We ran GFN1-xTB (tight binding) on B$_6$N$_3$As$_2$P (No. 157) and found that its cell volume (Z = 1) is 113.9 Å³ and its volume per atom is 9.493 Å³.
When In4PAs3 (Cmm2) is calculated with LDA, the unit cell volume is 862.2 Å³ and the number of atoms in the cell is 32.
When CeCuSi (No. 194) is calculated with HSE06, the unit cell volume is 125.8 Å³, the number of formula units Z is 2 and the volume per atom is 20.97 Å³.
When lithium ozonide (No. 44) is calculated with MS0, the volume of the unit cell (Z = 2) is 74.87 Å³.
When Mg$_2$GaSbN$_4$ (No. 6) is calculated with PBEsol, the volume of the conventional unit cell is 103.7 Å³ and the number of atoms in the cell is 8.
When AgCu$_7$ (No. 187) is calculated with r2SCAN, the unit cell volume is 108.0 Å³ and the number of atoms in the cell is 8.
When YGaAl$_2$N$_4$ (No. 111) is calculated with PBE, the unit cell volume is 102.4 Å³, the number of formula units Z is 1 and the volume per atom is 12.80 Å³.
When HfZr$_3$BN$_3$ (No. 221) is calculated with r2SCAN, the unit-cell volume is 100.0 Å³ and the number of formula units Z is 1.